Computed values

tantalum carbide (Ta4C5) [I4/m] | DFT-r2SCAN | unit cell volume: 217.6 Å³ | number of formula units Z: 2
In6N5Sb [Cm] | DFT-r2SCAN | unit cell volume (24 atoms): 435.2 Å³